First-principles data

r²SCAN gives La4Sc in No. 87 a (ρλ)_c of 12.09 10⁻¹⁶ Ω m². r²SCAN predicts that ZrTaV2Ge2 in No. 99 has a (ρλ)_c of 37.02 10⁻¹⁶ Ω m². r²SCAN gives AuNiSn in P4/nmm (on the lattice of CuNiSn) a (ρλ)_c of 8.430 10⁻¹⁶ Ω m². r2SCAN+rVV10 gives Ni2CuAl2 in No. 156 a (ρλ)_c of 11.29 10⁻¹⁶ Ω m².